With SevenNet-l3i5 (machine-learned potential), we obtain for MnFe₂Ni₃ intermetallic [P2/m] a unit cell volume of 67.69 Å³ and a number of atoms in the cell of 6.

Calculations on Ba₆P₂I₃Cl [C2/m] with r²SCAN+rVV10 yield a unit cell volume of 916.6 Å³, a number of atoms in the cell of 24 and a volume per atom of 38.19 Å³.

With DFT (PBE), we obtain for rutile MgF₂ a volume of the conventional unit cell of 67.67 Å³ and a number of atoms in the cell of 6.

With DFT (PBEsol), we obtain for SrCaZr3O8 [Cm] a unit cell volume of 379.3 Å³, a number of atoms in the cell of 26 and a volume per atom of 14.59 Å³.

With PW91, we obtain for FePt intermetallic [Pm3̄m] (remark: not the ground state) a volume of the unit cell of 28.93 Å³ and a number of atoms in the cell of 2.

With r2SCAN meta-GGA, we obtain for Mo₂CB [R3̄m] a conventional cell volume (hexagonal axes) of 129.8 Å³ and a number of atoms in the cell of 12.

Calculations on C4H6I2N2Zn [Cmcm] with r²SCAN+rVV10 yield a unit cell volume of 998.5 Å³ and a number of atoms in the cell of 60.

Calculations on CaMg₃La₂Pt₄ intermetallic [C222] with r2SCAN meta-GGA yield a volume of the unit cell (Z = 2) of 444.0 Å³.

Calculations on HGaO₂ [Cmc2₁] with rVV10 yield a volume of the unit cell of 148.0 Å³, a number of atoms in the cell of 16 and a volume per atom of 9.248 Å³.

With r2SCAN meta-GGA, we obtain for lead platinum selenide (PbPtSe) [P2₁3] a unit-cell volume (12 atoms) of 266.3 Å³.

Calculations on barium oxide (BaO) [P6₃mc] with rVV10 yield a unit cell volume of 198.0 Å³ and a number of atoms in the cell of 8.

With r²SCAN+U, we obtain for MgFe(CO₃)₂ [R3̄] a volume of the unit cell (hexagonal axes, 30 atoms) of 285.9 Å³.

Calculations on LaIr5 [Imma] with r2SCAN meta-GGA yield a cell volume of 427.2 Å³ and a number of atoms in the cell of 24.

Calculations on SnO2 [Fd-3m] with HSE06 hybrid DFT yield a volume of the conventional unit cell (Z = 16) of 712.5 Å³.

With r²SCAN+rVV10, we obtain for C14H24N6O12S2Zn [P-1] a volume of the conventional unit cell (59 atoms) of 513.9 Å³.

With Stillinger-Weber (force field), we obtain for Zn₄SeTe₃ [Pmm2] a unit cell volume of 215.4 Å³ and a number of formula units Z of 1.

With HSE06+D3, we obtain for Nb [Im3̄m] a volume of the conventional unit cell (2 atoms) of 33.84 Å³.

Calculations on YCuSeS [P3m1] with r2SCAN meta-GGA yield a unit cell volume (4 atoms) of 85.84 Å³ and a volume per atom of 21.46 Å³.

With vdW-DF-cx, we obtain for magnesium zinc sulfide (MgZn₂S₃) [I4̄m2] a volume of the unit cell of 252.7 Å³ and a number of atoms in the cell of 12.

With r2SCAN meta-GGA, we obtain for CrRh₃ intermetallic [P6₃/mmc] a volume of the conventional unit cell of 108.0 Å³ and a number of formula units Z of 2.

With r2SCAN meta-GGA, we obtain for V2Sb [Pmmn] a unit cell volume (6 atoms) of 105.7 Å³.

Calculations on layered perovskite Sr₂RuO₄ with r2SCAN meta-GGA yield a volume of the unit cell (Z = 2) of 192.1 Å³.

With DFT (PBEsol), we obtain for Hf₂Ru intermetallic [I4/mmm] a volume of the unit cell (Z = 2) of 108.2 Å³.

With PET-OMat-S+D3(BJ) (machine-learned potential), we obtain for TeAsBr [C2/m] a cell volume V (12 atoms) of 336.7 Å³.

Calculations on Zr₂NiAuIn intermetallic [Cmmm] with DFT (PBEsol) yield a conventional cell volume of 366.7 Å³ and a number of atoms in the cell of 20.

Calculations on Sr₃Bi₂ intermetallic [R3̄c] with r²SCAN+rVV10 yield a unit cell volume (hexagonal axes, 30 atoms) of 1366 Å³.

Calculations on GaAl3O6 [R-3] with PET-MAD-S 1.6 (machine-learned potential) yield a volume of the conventional unit cell (hexagonal axes) of 278.2 Å³ and a number of atoms in the cell of 30.

With r2SCAN meta-GGA, we obtain for calcium lead molybdenum oxide (Ca₂PbMoO₆) [R3] a volume of the unit cell (hexagonal axes) of 419.1 Å³ and a number of atoms in the cell of 30.

Calculations on PtPd [Pmmn] with r2SCAN meta-GGA yield a unit cell volume of 60.45 Å³ and a number of formula units Z of 2.

Calculations on Ti₂CrC₂N [I4mm] with PET-OMat-S (machine-learned potential) yield a unit-cell volume of 114.7 Å³, a number of atoms in the cell of 12 and a volume per atom of 9.562 Å³.

Calculations on Ti₂CO₂ [I4̄m2] with PET-OMat-S+D3(BJ) (machine-learned potential) yield a cell volume V of 121.1 Å³ and a number of formula units Z of 2.

Calculations on C₁₂H₄Cl₈CrN₂ [C2/c] with r²SCAN+rVV10 yield a unit-cell volume of 1712 Å³ and a number of atoms in the cell of 108.